crystal & space group & theory & result \\
\hline
La2Co2GaC & Immm, No. 71 & DFT (r2SCAN) & field gradient Vzz (La) 12.4 ×10²¹ V/m²; field gradient's asymmetry (La) 0.36; quadrupole coupling size (La) 61.6 MHz; highest NQR line (La) 13.0 MHz; field gradient Vzz (Co) -3.73 ×10²¹ V/m²; field gradient's asymmetry (Co) 0.93 \\
YCo4Si & P-6m2 & DFT (r2SCAN) & field gradient Vzz (Y) 6.78 ×10²¹ V/m²; field gradient's asymmetry (Y) 0.00; field gradient Vzz (Si) -2.79 ×10²¹ V/m²; field gradient's asymmetry (Si) 0.00 \\
LaInS2 & P63/mmc, No. 194 & r²SCAN+rVV10 & field gradient Vzz (La) 4.81 ×10²¹ V/m²; field gradient's asymmetry (La) 0.00; quadrupole coupling size (La) 23.9 MHz; highest NQR line (La) 5.13 MHz; field gradient Vzz (In) -2.40 ×10²¹ V/m²; field gradient's asymmetry (In) 0.00 \\
cesium hexabromobismuthate(III) & P42/m, No. 84 & r²SCAN+rVV10 & field gradient Vzz (Bi) -5.09 ×10²¹ V/m²; field gradient's asymmetry (Bi) 0.14; quadrupole coupling size (Bi) 52.0 MHz; highest NQR line (Bi) 8.65 MHz \\
Mg2CoGe & P63/mmc, No. 194 & DFT (r2SCAN) & field gradient Vzz (Mg) -0.09 ×10²¹ V/m²; field gradient's asymmetry (Mg) 0.00; quadrupole coupling size (Mg) 0.451 MHz; highest NQR line (Mg) 0.135 MHz; field gradient Vzz (Co) -0.39 ×10²¹ V/m²; field gradient's asymmetry (Co) 0.00 \\
Sc3Hf3FeBi2 & P-62m & DFT (r2SCAN) & field gradient Vzz (Sc) -3.24 ×10²¹ V/m²; field gradient's asymmetry (Sc) 0.64; quadrupole coupling size (Sc) 17.3 MHz; highest NQR line (Sc) 3.54 MHz; field gradient Vzz (Hf) 7.23 ×10²¹ V/m²; field gradient's asymmetry (Hf) 0.03 \\
BaCo2Al3 & Cmcm, No. 63 & DFT (r2SCAN) & field gradient Vzz (Ba) -14.6 ×10²¹ V/m²; field gradient's asymmetry (Ba) 0.36; quadrupole coupling size (Ba) 83.4 MHz; highest NQR line (Ba) 42.6 MHz; field gradient Vzz (Co) -1.88 ×10²¹ V/m²; field gradient's asymmetry (Co) 0.42 \\
AlSeCl & C2/m, No. 12 & r²SCAN+rVV10 & field gradient Vzz (Al) -1.81 ×10²¹ V/m²; field gradient's asymmetry (Al) 0.36; quadrupole coupling size (Al) 6.41 MHz; highest NQR line (Al) 1.88 MHz; field gradient Vzz (Se) 5.67 ×10²¹ V/m²; field gradient's asymmetry (Se) 0.76 \\
CsY(SeO3)Cl2 & P21/c, No. 14 & r²SCAN+rVV10 & field gradient Vzz (Cs) -6.69 ×10²¹ V/m²; field gradient's asymmetry (Cs) 0.94; quadrupole coupling size (Cs) 0.555 MHz; highest NQR line (Cs) 0.108 MHz; field gradient Vzz (Y) 5.04 ×10²¹ V/m²; field gradient's asymmetry (Y) 0.87 \\
Na4PbS4 & P-421c, No. 114 & DFT (r2SCAN) & field gradient Vzz (Na) -0.82 ×10²¹ V/m²; field gradient's asymmetry (Na) 0.72; quadrupole coupling size (Na) 2.07 MHz; highest NQR line (Na) 1.12 MHz; field gradient Vzz (Pb) 7.35 ×10²¹ V/m²; field gradient's asymmetry (Pb) 0.00 \\
Y6C3S2 & C2/m, No. 12 & DFT (r2SCAN) & field gradient Vzz (S) -0.48 ×10²¹ V/m²; field gradient's asymmetry (S) 0.16; quadrupole coupling size (S) 0.798 MHz; highest NQR line (S) 0.401 MHz \\
C13H9NOS & P21, No. 4 & r²SCAN+rVV10 & field gradient Vzz (O) -16.9 ×10²¹ V/m²; field gradient's asymmetry (O) 0.05; quadrupole coupling size (O) 10.4 MHz; highest NQR line (O) 3.13 MHz; field gradient Vzz (N) -9.12 ×10²¹ V/m²; field gradient's asymmetry (N) 0.05 \\
Sc4IrAl & F-43m, No. 216 & DFT (r2SCAN) & field gradient Vzz (Al) 1.37 ×10²¹ V/m²; field gradient's asymmetry (Al) 0.00; quadrupole coupling size (Al) 4.86 MHz; highest NQR line (Al) 1.46 MHz \\
Y3Mg3RhIrCu & P-6 & DFT (r2SCAN) & field gradient Vzz (Y) 4.52 ×10²¹ V/m²; field gradient's asymmetry (Y) 0.61; field gradient Vzz (Mg) -0.57 ×10²¹ V/m²; field gradient's asymmetry (Mg) 0.04; quadrupole coupling size (Mg) 2.76 MHz; highest NQR line (Mg) 0.827 MHz \\
Mg3Zn8Ga & R3m, No. 160 & DFT (r2SCAN) & field gradient Vzz (Ga) -0.68 ×10²¹ V/m²; field gradient's asymmetry (Ga) 0.00; quadrupole coupling size (Ga) 2.81 MHz; highest NQR line (Ga) 1.41 MHz \\
Ba8Pd3Pt & R-3m & r²SCAN+rVV10 & field gradient Vzz (Pd) -1.54 ×10²¹ V/m²; field gradient's asymmetry (Pd) 0.41; quadrupole coupling size (Pd) 24.7 MHz; highest NQR line (Pd) 7.17 MHz \\
YCr2SiC & Cmcm, No. 63 & DFT (r2SCAN) & field gradient Vzz (Si) 1.56 ×10²¹ V/m²; field gradient's asymmetry (Si) 0.24; field gradient Vzz (C) -3.27 ×10²¹ V/m²; field gradient's asymmetry (C) 0.36 \\
cubic scandium dodecaboride & - & DFT (r2SCAN) & field gradient Vzz (Sc) 0.00 ×10²¹ V/m²; field gradient Vzz (B) 1.28 ×10²¹ V/m²; field gradient's asymmetry (B) 0.89; quadrupole coupling size (B) 1.26 MHz; highest NQR line (B) 0.709 MHz \\
C16H12Cd3N2O16 & P-1 & r²SCAN+rVV10 & field gradient Vzz (N) -7.55 ×10²¹ V/m²; field gradient's asymmetry (N) 0.24; quadrupole coupling size (N) 3.73 MHz; highest NQR line (N) 3.03 MHz \\
C12H7Cl4NO2S & P-1 & r²SCAN+rVV10 & field gradient Vzz (N) -9.61 ×10²¹ V/m²; field gradient's asymmetry (N) 0.38; quadrupole coupling size (N) 4.75 MHz; highest NQR line (N) 4.02 MHz; field gradient Vzz (S) 4.35 ×10²¹ V/m²; field gradient's asymmetry (S) 0.13 \\
Mg4NiBi & Immm & DFT (r2SCAN) & field gradient Vzz (Ni) 2.55 ×10²¹ V/m²; field gradient's asymmetry (Ni) 0.01; quadrupole coupling size (Ni) 10.0 MHz; highest NQR line (Ni) 5.00 MHz; field gradient Vzz (Bi) 27.1 ×10²¹ V/m²; field gradient's asymmetry (Bi) 0.48 \\
Y8RuGa2 & C2/m, No. 12 & DFT (r2SCAN) & field gradient Vzz (Ru) -0.96 ×10²¹ V/m²; field gradient's asymmetry (Ru) 0.50; quadrupole coupling size (Ru) 10.6 MHz; highest NQR line (Ru) 3.06 MHz; field gradient Vzz (Ga) 3.32 ×10²¹ V/m²; field gradient's asymmetry (Ga) 0.39 \\
Tl2Co3F8 & C2/m, No. 12 & r²SCAN+U+rVV10 & field gradient Vzz (Tl) -9.89 ×10²¹ V/m²; field gradient's asymmetry (Tl) 0.39 \\
Y6Ge2C & P21/c & DFT (r2SCAN) & field gradient Vzz (Ge) -5.17 ×10²¹ V/m²; field gradient's asymmetry (Ge) 0.47; quadrupole coupling size (Ge) 24.5 MHz; highest NQR line (Ge) 4.01 MHz; field gradient Vzz (C) -0.59 ×10²¹ V/m²; field gradient's asymmetry (C) 0.58 \\
ScPd8Bi2 & C2/m & DFT (r2SCAN) & field gradient Vzz (Sc) 0.77 ×10²¹ V/m²; field gradient's asymmetry (Sc) 0.68; quadrupole coupling size (Sc) 4.07 MHz; highest NQR line (Sc) 0.830 MHz; field gradient Vzz (Bi) -19.9 ×10²¹ V/m²; field gradient's asymmetry (Bi) 0.12 \\
LiGd2OsO6 & P21/c & DFT (r2SCAN) & field gradient Vzz (Li) -0.074 ×10²¹ V/m²; field gradient's asymmetry (Li) 0.68; quadrupole coupling size (Li) 0.071 MHz; highest NQR line (Li) 0.038 MHz; field gradient Vzz (Gd) -14.5 ×10²¹ V/m²; field gradient's asymmetry (Gd) 0.37 \\
Nb3Rh4In & Pmma & DFT (r2SCAN) & field gradient Vzz (In) 2.87 ×10²¹ V/m²; field gradient's asymmetry (In) 0.29; quadrupole coupling size (In) 53.6 MHz; highest NQR line (In) 8.88 MHz \\
CsHg(NO3)Cl2 & P63/mmc, No. 194 & DFT (r2SCAN) & field gradient Vzz (Cl) 22.8 ×10²¹ V/m²; field gradient's asymmetry (Cl) 0.00; quadrupole coupling size (Cl) 45.0 MHz; highest NQR line (Cl) 22.5 MHz \\
MnSbTe2I & C2/m, No. 12 & r²SCAN+rVV10 & field gradient Vzz (Sb) -13.7 ×10²¹ V/m²; field gradient's asymmetry (Sb) 0.10; quadrupole coupling size (Sb) 180 MHz; highest NQR line (Sb) 53.8 MHz; field gradient Vzz (I) -17.0 ×10²¹ V/m²; field gradient's asymmetry (I) 0.39 \\
BiCuNiSe3 & P212121, No. 19 & DFT (r2SCAN) & field gradient Vzz (Bi) -24.3 ×10²¹ V/m²; field gradient's asymmetry (Bi) 0.99; quadrupole coupling size (Bi) 248 MHz; highest NQR line (Bi) 37.8 MHz; field gradient Vzz (Cu) 2.62 ×10²¹ V/m²; field gradient's asymmetry (Cu) 0.10 \\
C8H5ClIN3 & Pna21, No. 33 & r²SCAN+rVV10 & field gradient Vzz (I) 122 ×10²¹ V/m²; field gradient's asymmetry (I) 0.08; quadrupole coupling size (I) 2027 MHz; highest NQR line (I) 607 MHz; field gradient Vzz (Cl) 35.0 ×10²¹ V/m²; field gradient's asymmetry (Cl) 0.11 \\
RbMgInAs2 & C2/m & r²SCAN+rVV10 & field gradient Vzz (Rb) -3.91 ×10²¹ V/m²; field gradient's asymmetry (Rb) 0.77; quadrupole coupling size (Rb) 12.6 MHz; highest NQR line (Rb) 6.90 MHz; field gradient Vzz (Mg) 0.87 ×10²¹ V/m²; field gradient's asymmetry (Mg) 0.49 \\